First-principles data

Sr2GeO4 [Pna21], Ge self-interstitial (Ge_i) by r2SCAN with HSE06 band edges (remark: further charges may be stable) → emission width at 300 K (hole capture at charge 0) 0.70 eV
AlGa2N3 [Imm2], substitutional Ni on the Ga site (Ni_Ga) by r2SCAN with HSE06 band edges → emission width at 300 K (hole capture at charge -1) 0.44 eV
α-V2O5 [Pmmn], substitutional Mo on the vanadium site (Mo_V) by r2SCAN+rVV10 with HSE06 band edges (remark: further charges may be stable) → emission width at 300 K (hole capture at charge 0) 0.51 eV
B1 CaSe, H interstitial (H_i) by r2SCAN+rVV10 with HSE06 band edges → emission width at 300 K (electron capture at charge 0) 0.49 eV
CuSrTeF [P4/nmm], F antisite on the Te site (F_Te) by r2SCAN with HSE06 band edges → emission width at 300 K (electron capture at charge +1) 0.47 eV
CaMg2N2 [P-3m1], Mg vacancy by r2SCAN with HSE06 band edges → emission width at 300 K (electron capture at charge -1) 0.47 eV
CdZnSe2 [P-4m2], Cd vacancy by r2SCAN+rVV10 with HSE06 band edges (remark: further charges may be stable) → emission width at 300 K (electron capture at charge -1) 0.36 eV
ZrPO4F [C2/c], O antisite on the F site (O_F) by r2SCAN with HSE06 band edges (remark: further charges may be stable) → emission width at 300 K (electron capture at charge 0) 0.83 eV
BiIr2Ti2As [Pm], vacancy on the Ir sublattice (V_Ir), site 1a: 0.74 0 0.01 by r2SCAN with HSE06 band edges → emission width at 300 K (hole capture at charge 0) 0.20 eV
BaTi5O11 [P21/c], interstitial Ti by r2SCAN with HSE06 band edges (remark: further charges may be stable) → emission width at 300 K (hole capture at charge +3) 0.62 eV
KSi2P3 [C2/c], C on P's site, site 8f at 0.15 0.32 0.82 by r2SCAN with HSE06 band edges (remark: further charges may be stable) → emission width at 300 K (electron capture at charge 0) 0.36 eV
SrSb2F12 [P-1], substitutional Cr on the Sb site (Cr_Sb) by r2SCAN+rVV10 with HSE06 band edges → emission width at 300 K (hole capture at charge -1) 0.70 eV
ordered Hg0.25Cd0.75S [P-43m], S antisite on the Hg site (S_Hg) by r2SCAN+rVV10 with HSE06 band edges → emission width at 300 K (electron capture at charge +1) 0.40 eV
FeSbSe [P21/c], substitutional I on the Se site (I_Se) by r2SCAN with HSE06 band edges → emission width at 300 K (hole capture at charge 0) 0.20 eV
Re3TlSe4Cl2 [P-1], vacancy on the Re sublattice (V_Re), lattice site 2i, frac. coords [0.28, 0.42, 0.02] by r2SCAN+rVV10 with HSE06 band edges → emission width at 300 K (hole capture at charge -2) 0.29 eV
PdCdF6 [R-3], Cd self-interstitial (Cd_i) by r2SCAN with HSE06 band edges (remark: further charges may be stable) → emission width at 300 K (hole capture at charge +1) 0.63 eV